Computed values

formula, symmetry, functional, unit cell volume (hexagonal axes) [Å³], number of formula units Z, volume per atom [Å³]
TiSi4C5, R3m, GFN1-xTB (tight binding), 339.2, 3, 11.31